Calculated properties

According to r2SCAN meta-GGA, the (B$_{\mathrm{Si}}$ + O$_{\mathrm{N}}$) complex in beta-Si$_3$N$_4$ has a metastable (0/-) defect level above the top of the valence band of 4.89 eV and a metastable (-/2-) defect level above the top of the valence band of 4.06 eV.
At the HSE06 hybrid DFT level, Al on Hf's site next to La on Hf's site in monoclinic HfO2 (space group P21/c) shows a metastable (-/2-) defect level above the top of the valence band of 1.56 eV and a metastable (-/2-) defect level below the bottom of the conduction band of 4.13 eV.